Computed values

With HSE, we obtain for the calcium chromium fluoride CaCrF₄ (I4/mcm, #140) a maximum magnitude of the atomic-sphere moment μ(Cr) of 3.11 μ_B.
With r²SCAN, we obtain for LaSiBO₅ (P3₁, #144) an isochoric specific heat capacity (298 K) of 0.479 J g⁻¹ K⁻¹.
Calculations on Ca3PdAl3Ge2 (P-62m) with r²SCAN yield an average interband ε₂ between 800 and 2500 nm of 19.
With r²SCAN, we obtain for K2RhN2 (P-3m1) an atomic volume of 22.6 Å³ per atom.
With HSE06+BSE, we obtain for the sodium cadmium bromide Na₂CdBr₄ (Cmmm, #65) a lowest direct exciton binding energy of 0.810 eV, an optical reflectance for 589 nm light of 10.89 % and a n(589 nm) of 1.985.
With r²SCAN shifted to the HSE06 gap, we obtain for 2H-AuAlO₂ a long-wavelength limit of the optical refractive index n_∞ of 2.66, an optical dielectric constant of 7.07, a n(589 nm) of 3.00, a birefringence in the long-wavelength limit of 0.522, a birefringence value (Δn) at λ = 589 nm of 0.878 and a direct-transition absorption onset at α = 1 × 10⁴ cm⁻¹ of 2.64 eV.
Calculations on the calcium manganese sulfide Ca₂MnS₃ (Pnma, #62) with r²SCAN yield a 3d orbital population per Mn atom (occupied states) of 5.4, a DOS-weighted average of E − E_VBM over occupied Mn 3d states of -2.36 eV, a 3p orbital population per S atom (occupied states) of 5.3 and a DOS-weighted average of E − E_VBM over occupied S 3p states of -2.42 eV.
Calculations on C₂H₆BaN₄O₅ (P2₁/c, #14) with r²SCAN + SOC yield a VB spin splitting of 0.00 meV, a VB spin-splitting coefficient α of 0.00 eV Å, a conduction band spin-splitting energy of 0.00 meV and a k-linear conduction-band spin-splitting coefficient of 0.00 eV Å.